Calculated properties

r2SCAN predicts that cubic Sr2FeTaO6 in #225 has a ΔHf of -2.96 eV atom⁻¹.

r2SCAN+rVV10 predicts that tetragonal SrCa2YbSb2O in #107 has a ΔHf of -1.87 eV atom⁻¹.

r2SCAN gives tetragonal Ba5Ga in #123 a ΔHf of -0.16 eV atom⁻¹.

mBEEF gives triclinic BeCd2Hg2Te5 in #1 a ΔHf of -0.40 eV atom⁻¹.

PET-MAD-S 1.6 (machine-learned potential) gives hexagonal Hf4B2GeZn in #187 a ΔHf of -0.48 eV atom⁻¹.

LDA predicts that tetragonal Hf2ZrLiN in #123 has a ΔHf of -0.74 eV atom⁻¹.

r2SCAN predicts that tetragonal MgGaAlO4 in #91 has a ΔHf of -2.84 eV atom⁻¹.

vdW-DF-C09 predicts that tetragonal Ni3HgAl2 in #123 (remark: doubtful: it includes the strain energy of another functional's geometry) has a ΔHf of -0.45 eV atom⁻¹.